Simulation summary

Ag2HgGeTe2S2 (space group C2) by r2SCAN+rVV10 → V_zz at the Te nucleus -40.7 ×10²¹ V/m², electric field gradient asymmetry η at the tellurium nucleus 0.98, V_zz at the S nucleus 12.2 ×10²¹ V/m², electric field gradient asymmetry η at the sulfur nucleus 0.61, magnitude of e²qQ/h at the S site 20.5 MHz, max. NQR freq. (S) 10.8 MHz
Mg5ZnO6 (space group P-6m2), under an applied pressure of 4 GPa by r2SCAN meta-GGA → volume 11 Å3/atom